Computed values

* FePt$_4$ intermetallic (#87): r²SCAN bulk modulus K 247 GPa
* Zr2Sn (P63/mmc): HSE06 bulk modulus K 116 GPa
* Y2B2O4SeS (Cm): SevenNet-l3i5 (machine-learned potential) bulk modulus K 52 GPa
* lithium manganese titanium oxide (Li$_4$MnTiO$_6$) (#5): r2SCAN+U bulk modulus K 120 GPa
* MnCoSi4 (I4/m): r²SCAN bulk modulus K 138 GPa
* Y$_3$PO$_3$ (#12): r²SCAN bulk modulus K 109 GPa
* Pd$_5$Al$_2$ intermetallic (#15): PET-MAD-S 1.6 (machine-learned potential) bulk modulus K 140 GPa
* Li$_2$B$_4$O$_7$ (#110): r2SCAN0 bulk modulus K 43 GPa